* δ-Ni3Sb: r²SCAN formation energy from the elements -0.09 eV/atom; vs observed: formation enthalpy -75.3 kJ/mol, or -0.195 eV/atom (δ)
* hexagonal Ag1 Al3 Sc3 Sn2 in P-62m, No. 189: r²SCAN formation energy from the elements -0.47 eV/atom